| formula | space group | case | method | result |
|---|---|---|---|---|
| ZnAsI | Cmcm | - | HSE06+D3(BJ) | theoretical band-gap energy 0.56 eV |
| Ag2 Cs2 Pa1 Te4 | C222 | - | r2SCAN+rVV10 | DOS effective mass m<sub>d</sub>* of the conduction band 17 m0; effective conduction band density of states (300 K) 1.7e+21 cm^-3; ΔE to next CB (same spin) 0.00 eV; m<sub>h</sub>* (DOS) 17 m0; VB effective density of states at 300 K 1.7e+21 cm^-3; energy separation to the next valence band of the same spin 0.41 eV |
| beta-distrontium silicate | - | substitutional aluminum impurity at the silicon site | r2SCAN with HSE06 band edges | number of unpaired electrons in the +2 charge state 1; number of unpaired electrons in the +1 charge state 0.00; number of unpaired electrons in the 0 charge state 1; number of unpaired electrons in the -1 charge state 0.00 |
| B6 Fe21 Mo2 | Fm-3m | - | DFT (r2SCAN) | Mo-4d N(E<sub>F</sub>) per eV per Mo atom 0.54; Fe-3d N(E<sub>F</sub>) per eV per Fe atom 0.42; B-2p N(E<sub>F</sub>) per eV per B atom 0.15 |